Simulation summary

According to r²SCAN+rVV10, tetragonal Mg₂AlAsN₄ (space group I4̄, #82) has an energy of formation of -0.94 eV per atom.
According to r²SCAN+rVV10, Rb3YU2Te6 (space group C2/m) has a hole mass (along a) of 5.0 m_e and a hole mass (along b) of 5.1 m_e.
According to DFT-r2SCAN, monoclinic AuGa₃O₆ (space group P2₁/m, #11) has a net moment of 0.00 μB per atom.
At the r²SCAN+rVV10 level, MgCd3Te4 (space group Amm2) shows a vibrational free energy (50 K) of 20 meV/atom, a vibrational free energy (100 K) of 12 meV/atom, a vibrational free energy (200 K) of -18 meV/atom, a vibrational free energy (298 K) of -60 meV/atom, a vibrational free energy (600 K) of -231 meV/atom and a vibrational free energy (1000 K) of -518 meV/atom.
According to r²SCAN+rVV10, hexagonal La₁₀Sb₃Te₃ (space group P6̄2m, #189) has a volume of 32.3 Å³ per atom.
According to DFT-r2SCAN, P_Te (site 3 of 3) in rhombohedral MgTe (magnesium telluride) (space group R3m, #160) (1 in 12) (remark: doubtful: the moment doesn't fit the electron count, so bands are partly filled on this k-mesh) has a net spin moment of the cell of 0.851 μB and a largest spin moment on one atom of 0.273 μB.
At the r²SCAN + SOC level, rhombohedral Li₂AgRhBr₆ (space group R3, #146) shows a valence spin splitting of 110 meV and a conduction spin splitting of 5 meV.
According to DFT-r2SCAN, tetragonal La₂Pd₃ZnAl₄ (space group P4̄m2, #115) has a quadrupole coupling size (Zn) of 8.91 MHz and a highest NQR line (Zn) of 2.67 MHz.
At the DFT-PBEsol level, tetragonal Sc₅CoGa₄ (space group P4/mmm, #123) shows a lattice constant a of 3.202 Å, a lattice constant c of 17.01 Å, a density of 5.359 g/cm³, a mean distance to the nearest neighbour of 2.816 Å, a shortest distance from Ga to its first shell of neighbours of 2.853 Å and a longest distance from Ga to its first shell of neighbours of 3.538 Å.
At the DFT-r2SCAN level, AgInCr₄S₈ thiospinel (at 600 K) shows a median free path (heat carriers) of 65 nm, a median speed (heat carriers) of 2.6 km/s and a median lifetime (heat carriers) of 27 ps.
At the DFT-HSE06 level, an orthorhombic LaAuZn₂(001) slab (space group Cmcm, #63) (13.5 Å film) shows a density of states within about 0.2 eV of the Fermi level of 0.547 states/eV per atom.
According to DFT-PBEsol, a neutral Al-on-Ga antisite in Co3GaAl3 (space group R-3m) (28-atom cell) has a mean outward shift of the defect site's first shell of neighbours of 0.006 Å and a largest shift of a host atom of 0.016 Å.
According to r²SCAN+rVV10, an I4₁/amd tin(110)/P2₁/m zirconium trisulfide (001) stack (remark: this method failed a lab check: work of separation) has a work of separation of 0.402 J/m².
According to r²SCAN+rVV10, rhombohedral As₄Te₃ (space group R3̄m, #166) has a states at Fermi level with spin-orbit coupling of 0.05 per eV per atom.
According to DFT-HSE06, monoclinic TiH₂Te₂ (space group C2/m, #12) has a calculated band gap with spin-orbit coupling of 0.00 eV.
At the r²SCAN+rVV10 level, a C2/m CuAl(101̄)/Cmcm hafnium disilicide (010) stack shows a work of separation of 2.99 J/m², a shortest distance across of 2.36 Å and a contact potential of 0.10 eV.
At the DFT-r2SCAN level, orthorhombic Ca₂PdAs (space group Amm2, #38) (remark: the magnetic order is undecided) shows a largest atomic moment of 0.04 μB, a magnetisation of 0.05 T and a size of the spin polarisation at Fermi level of 10 %.
According to DFT-r2SCAN, orthorhombic Ca₆Ag₅Zn (space group Cmmm, #65) has a unscreened plasma energy of free electrons of 5.75 eV, a least unscreened plasma energy over polarisations of 5.67 eV, a lowest plasmon of 10.23 eV, a plasmonic quality −ε1/ε2 at 633 nm of 0.85, a sunlight absorbed by an opaque piece of 29 % and a daylight through a 10 nm film of 52 %.
At the DFT-r2SCAN level, monoclinic CuMg₅O₆ (space group C2/m, #12) shows an energy of formation of -2.56 eV per atom.
According to r²SCAN+U, monoclinic Mn₁₁Fe(PO₄)₁₂ (space group Pm, #6) has an energy above hull of 15 meV/atom and a density of 3.61 g/cm³.
At the DFT (LDA) level, cubic NbIrPb (space group F4̄3m, #216) shows a mean electron mass of 0.22 electron masses.
According to DFT-r2SCAN, orthorhombic U₃Fe₂Ge₇ (space group Cmmm, #65) has a site moments (Fe) of -1.62 μB.
According to DFT-r2SCAN, tetragonal Ni₂ZnAl (space group P4/mmm, #123) has a permittivity at 633 nm (ε1) of -5.0 and a permittivity at 633 nm (ε2) of 11.
At the DFT-r2SCAN level, orthorhombic ScVSi (space group Pnma, #62) shows a quadrupole coupling size (V) of 2.97 MHz, a highest NQR line (V) of 0.634 MHz, a field gradient Vzz (Si) of -0.77 ×10²¹ V/m² and a field gradient's asymmetry (Si) of 0.52.